Calculated properties

ordered Ge0.25Si0.75O2 (P3_221, No. 154), Si_Ge defect, at the defect's most favorable μ limit by r2SCAN with HSE06 band edges (remark: further charges may be stable; Its formation energy is below zero at every Fermi level, so either the crystal takes up this defect in bulk, or a competing phase that would limit it isn't listed) -> formation energy with Fermi level at valence band top (charge 0) -0.42 eV